DFT results

monoclinic Sr2ScSbO6 by r²SCAN+rVV10 → shear modulus μ 89 GPa, tensile modulus 226 GPa
Pt2Te3 (No. 166) by r²SCAN+rVV10 → E_f -0.41 eV/atom
ZrN(100) [Fm-3m]/Nb2AlC(0001) [P63/mmc] by r²SCAN+rVV10 → work of separation (WoS) 2.79 J/m², shortest nearest-neighbor distance across the interface 2.74 Å, interfacial contact potential -2.71 eV
NbPtGa (No. 216), +1% uniaxial strain along [001] by r²SCAN → calculated bandgap energy 0.68 eV
HfTaPdSi2 (No. 8) by LDA → average DOS within approximately ±0.4 eV of the Fermi level 0.351 states/eV per atom
HoCuGe (No. 194) by r²SCAN → K_0 100 GPa
Cu2MgSiSeSTe2 (No. 8) by rVV10+U → electron effective mass m* 0.14 mₑ
GeVSe3 (No. 11) by r²SCAN+rVV10 → logarithmic volume derivative of the magnetic moment 0.23, bulk modulus −V(∂P/∂V) 34.1 GPa